| crystal | symmetry | case | theory | result |
|---|---|---|---|---|
| baddeleyite-type hafnium dioxide | - | interstitial copper adjacent to a magnesium-for-hafnium substitution | HSE06 | complex binding energy (E<sub>F</sub> = E<sub>v</sub> + E<sub>g</sub>/2, positive if bound) 1.52 eV; complex binding energy (n-type limit, E<sub>F</sub> = E<sub>c</sub>, positive if bound) 0.25 eV; complex binding energy (neutral defects, positive if bound) 6.72 eV |
| 2H-molybdenum(IV) sulfide | #194 | missing sulfur atom adjacent to a tantalum-for-molybdenum substitution | r2SCAN | complex binding energy (Ta<sub>Mo</sub>′ + V<sub>S</sub><sup>×</sup> -> (Ta<sub>Mo</sub>-V<sub>S</sub>)′, positive if bound) 0.03 eV; complex binding energy (Ta<sub>Mo</sub>′ + V<sub>S</sub>′ -> (Ta<sub>Mo</sub>-V<sub>S</sub>)′′, positive if bound) -0.49 eV |